DFT results

Formula, Symmetry, System, Functional, E_vac − E_F [eV]
SrPd6Sn4, P-6m2, (11-22) surface, r2SCAN+rVV10, 4.04
TaMnP(013) slab, "Pnma, No. 62", -, r²SCAN, 4.19
FeCoPdNi(110) slab, "P4mm, No. 99", film 7.2 angstroms in thickness, r²SCAN, 4.59
BaRh5P2(100) slab, "Immm, No. 71", -, r²SCAN, 3.77
Ta4Mo3(0001) slab, "R-3m, No. 166", film 6.5 angstroms in thickness, HSE06, 3.76
Sr3La2N4(101) slab, "C2/m, No. 12", "terminated by 2 N (out of SrLaN2) over Sr, SrLaN (out of SrLaN2) and SrLaN2", r²SCAN, 2.40
LaNi2AsN(100) slab, "Cmcm, No. 63", terminated by LaNi2AsN over LaNi2AsN, r²SCAN, 3.83
CaCu5-type SrPt5(10-11) slab, -, terminated by Pt over Pt and SrPt2, r²SCAN, 4.77
TiTaGeC(10-11) slab, "P63mc, No. 186", terminated by Ge over Ta and C, r²SCAN, 3.99
Mn3Si(010) slab, "Pmmn, No. 59", terminated by 2 Mn over MnSi, r²SCAN, 3.74
SrNiIn4(130) slab, "Cmcm, No. 63", treated as non-magnetic, r²SCAN, 3.99
ZrRh(100) slab, "Pnma, No. 62", terminated by Rh over Zr, r²SCAN, 4.03